Simulation summary

Formula  Space group  System  Method  Remark  Result
monoclinic Pd₆Pt₂Al  C2/m  -  r2SCAN  -  reflectance (450 nm) 62 %; reflectance (550 nm) 65 %; reflectance (633 nm) 68 %; reflectance (650 nm) 69 %
monoclinic Th₂Re₂Si₂C  C2/m  -  HSE06 + spin-orbit coupling  -  undoped conductivity over relaxation time (best conducting, 300 K) 47 ×10¹⁸ per Ω m s; undoped conductivity over relaxation time (best conducting, 600 K) 53 ×10¹⁸ per Ω m s; undoped conductivity over relaxation time (best conducting, 900 K) 62 ×10¹⁸ per Ω m s; undoped conductivity over relaxation time (second, 300 K) 31 ×10¹⁸ per Ω m s; undoped conductivity over relaxation time (second, 600 K) 36 ×10¹⁸ per Ω m s; undoped conductivity over relaxation time (second, 900 K) 42 ×10¹⁸ per Ω m s
monoclinic SnGe₂F₈  C2/m  -  r2SCAN+rVV10  elastically unstable  elastic constant (C46) 8.2 GPa
V3S  I-42m  -  r2SCAN  -  superconducting gap 0.71 meV; gap spread 20 %; London penetration depth 130 nm; coherence length 28 nm; Sommerfeld coefficient with phonon enhancement 12 mJ/(K² mol of formula units); states of both spins at Fermi level 0.78 per eV per atom
triclinic GaPSeS₃  P1  V_Ga defect  r2SCAN with HSE06 band edges  further charges may be stable  zero phonon line (hole capture at charge -2) 2.02 eV; relaxation energy (hole capture at charge -2) 1.01 eV; mean phonon energy (hole capture at charge -2) 11 meV; lower bound on the Huang Rhys factor (hole capture at charge -2) 90.6; classical barrier to nonradiative capture (hole capture at charge -2) 0.25 eV; emission peak if radiative (hole capture at charge -2) 1.01 eV
tetragonal ScNb₂Pd₉  I4/mmm  -  r2SCAN  -  mean interband ε2 from 800 to 2500 nm 27
tetragonal Rh₂NbSi  P4/mmm  -  r2SCAN  -  wavelength (dip in reflectance) 480 nm; reflectance (dip in reflectance) 48 %
TiN(100) on CaMgC₂O₆(213̄4)  -  -  r2SCAN+rVV10  this method failed a lab check: work of separation  work of separation 0.952 J/m²
MoCoP  Pnma  -  r2SCAN  -  shear modulus 131 GPa; Young's modulus 338 GPa; Poisson ratio 0.29; density 8.61 g/cm³; hydrostatic bulk modulus 265 GPa; universal anisotropy index 0.20
tetragonal GdBiCu₂O₂S₂  P4mm  -  r2SCAN  -  volume 15.7 Å³ per atom
hexagonal KIF₂  P6₃/mmc  +3% (101̄0) biaxial strain  r2SCAN  -  lowest optical phonon at the zone centre (negative if imaginary) -30.94 cm⁻¹
orthorhombic CaSn₂O₃  Pnma  at a temperature of 600 K  r2SCAN+rVV10  -  median speed (heat carriers along the best direction) 1.8 km/s; median lifetime (heat carriers along the best direction) 8.8 ps